DFT (r2SCAN) predicts that L12 Ti3Al [No. 221] has a strongest Raman line efficiency of 0 ×10⁻⁹ per cm per sr and a total Raman efficiency of 0 ×10⁻⁹ per cm per sr.
TM gives FePtPd3Ir3 [No. 25] (collinear up-up-down state) a density of states within about 0.4 eV of the Fermi level of 1.104 states/eV per atom, a spin polarisation near the Fermi level of 1.30 %, a largest spin moment on one atom of 3.026 μB and an energy relative to the parallel start of -24.87 meV per Fe atom.
HSEsol predicts that Se [No. 166] (at 8 GPa) has a theoretical band gap of 0.00 eV. Experimentally, Se (P3121) at ambient pressure has a band gap of 1.79 eV.
r2SCAN+U predicts that CdInPuBr6 [P-31c] has a sizes of spin moments (with spin-orbit coupling, Pu) of 4.66 μB and a net spin moment (with spin-orbit coupling) of 4.86 μB per formula unit.
LAK predicts that K2RuBr6 [No. 225] has a density of states within about 0.2 eV of the Fermi level of 0.635 states/eV per atom, a spin polarisation near the Fermi level of -100 % and a largest spin moment on one atom of 1.488 μB.
DFT (r2SCAN) gives La2YScS6 [P21/c] (at 600 K) a cubic forces at classical thermal displacements percent of harmonic of 26, a four phonon percent of heat carrying phonons scattering of 23 and a tunnelling percent of conductivity of 34.
the RPA on formation and cohesion (on r2SCAN's orbitals) predicts that B2 TiOs [No. 221] (remark: from hcp Ti) has a formation energy by the RPA of -0.715 eV per atom.
DFT (r2SCAN) predicts that Al5Sb2As3 [Cm] has a theoretical band gap of 1.30 eV.